Computed values

BiAl2Se4 in P4/nnc; perturbation theory (r2SCAN); ion-clamped dielectric constant passed to AMSET: 7.0
Mo3 O8 Zn2 in P6₃mc, (10-10) surface plane, terminated by 2 O, with Zn₂O₂ beneath, from the bulk band edges; r2SCAN+U; surface IP: 6.6 eV [observed: Mo3 O8 Zn2 (P63mc): surface ionisation energy 6.3 eV (film)]
Bi2 K3 La1 S6 in C2/m; r2SCAN+rVV10; V/N: 27 Å3/atom
In2 Rh4 Y1 Zn1 in P4/mmm; r2SCAN; B_0: 158 GPa